Simulation summary

When monoclinic CaLa2Pd4Ga2 [C2/m] is calculated with r²SCAN, the unit cell volume (18 atoms) is 395.8 Å³. We ran GFN1-xTB (tight binding) on hexagonal Co3Si [P6_3/mmc] and found that its unit cell volume (Z = 2) is 83.95 Å³ and its volume per atom is 10.49 Å³. We ran r2SCAN+rVV10 on monoclinic CoMn2O5(OH) [P2_1] and found that its unit cell volume is 162.6 Å³ and its number of formula units Z is 2. When HfTi2GeO8 [Cmm2] is calculated with MACE-MPA-0 (machine-learned potential), the unit cell volume is 262.4 Å³ and the number of formula units Z is 2. We ran vdW-DF3-opt2 on orthorhombic CsPbBr3 [Pnma] and found that its unit cell volume (20 atoms) is 738.0 Å³. We ran r²SCAN on monoclinic Na [C2/m] and found that its unit cell volume (6 atoms) is 226.4 Å³ and its volume per atom is 37.73 Å³. When monoclinic La5YSb6 [C2/m] is calculated with GGA-PBEsol, the unit cell volume is 785.8 Å³ and the number of formula units Z is 2. We ran HISS on TaW3 [P4/mmm] and found that its unit cell volume is 64.63 Å³ and its number of atoms in the cell is 4. When trigonal HfCo2NiSi5 [P3m1] is calculated with r²SCAN, the unit cell volume (9 atoms) is 124.1 Å³. When orthorhombic In2Al2P3Sb [Pmm2] is calculated with GFN1-xTB (tight binding), the unit cell volume is 197.7 Å³ and the number of formula units Z is 1. When rock-salt LaTe [Fm-3m] is calculated with LDA, the unit cell volume is 258.1 Å³ and the number of atoms in the cell is 8. We ran r2SCAN+rVV10 on tetragonal Cu4(SO4)Se [P4/n] and found that its unit cell volume is 270.6 Å³ and its number of atoms in the cell is 20. We ran GGA-PBEsol on Ni3Cd2S2 [R-3m] and found that its unit cell volume (hexagonal axes) is 327.8 Å³ and its number of formula units Z is 3. We ran r²SCAN on tetragonal SrYSi4 [I-4m2] and found that its unit cell volume is 253.8 Å³ and its number of atoms in the cell is 12. When rhombohedral Ca4MgAl10C10 [R3m] is calculated with r²SCAN, the unit cell volume (hexagonal axes, Z = 3) is 960.8 Å³ and the volume per atom is 12.81 Å³. When hexagonal ordered W0.75Mo0.25Te2 [P-6m2] is calculated with rVV10, the unit cell volume is 319.4 Å³ and the number of atoms in the cell is 12.